## Sc2Ir2Zn (space group Immm)
AM05 results
remark: doubtful: it includes the strain energy of another functional's geometry
formation energy: -0.7 eV atom⁻¹

## Li3BiTe4 (space group Cmmm)
PET-OMAD-S (machine-learned potential) results
formation energy: -0.6 eV atom⁻¹

## AuIr3O8 (space group Cmmm)
r²SCAN results
formation energy: -0.7 eV atom⁻¹

## YRu4P3 (space group P4/mmm)
r²SCAN results
formation energy: -0.9 eV atom⁻¹

## CaAg2Sn2 (space group C2/m)
r²SCAN results
formation energy: -0.3 eV atom⁻¹

## VCrP (space group P-62m)
TM results
remark: doubtful: it includes the strain energy of another functional's geometry
formation energy: -0.7 eV atom⁻¹

## Al5P2AsSb2 (space group R3m)
r²SCAN results
formation energy: -0.5 eV atom⁻¹

## Mg2AgO6Br (space group R3)
r²SCAN results
remark: doubtful: two programs disagree under PBEsol
formation energy: -0.9 eV atom⁻¹

## Li4SnIrO6 (space group C2)
r²SCAN results
formation energy: -1.8 eV atom⁻¹

## Fe2ScSbS5 (space group C2/m)
HSE06+D3 results
formation energy: -1.1 eV atom⁻¹

## Na2ZnSn2S6 (space group Fdd2)
HSE06+D3 results
formation energy: -0.8 eV atom⁻¹

## Ba2Au4AlGe3 (space group P-4m2)
r²SCAN results
formation energy: -0.6 eV atom⁻¹